First-principles data

formula; symmetry; system; theory; remark; result
MgGa2SiN4; I-42m; Mg vacancy; hybrid DFT (HSE06); further charges may be stable; "(0/1+) defect level above the top of the valence band 0.84 eV; donor ionization energy (0/1+) 3.36 eV; acceptor ionization energy (1−/0) 1.46 eV; (1−/0) defect level below the bottom of the conduction band 2.73 eV; (2−/1−) defect level above the top of the valence band 1.83 eV; (2−/1−) defect level below the bottom of the conduction band 2.37 eV"
AsLa3O3; C2/m; (100)-oriented surface, O-terminated, with La beneath; DFT (r2SCAN); -; "position of filled surface states above the valence band edge 0.14 eV; mean of the two principal surface stresses (tension positive) 1.0 N/m"
Mg2ZrO4 (magnesium zirconium oxide); C2/m; -; DFT (r2SCAN); without LO-TO splitting; highest-frequency Γ mode without LO–TO splitting 722 1/cm
BiCLa3; Pm-3m; -; r2SCAN+rVV10; -; g(E_F) 0.73 per eV per atom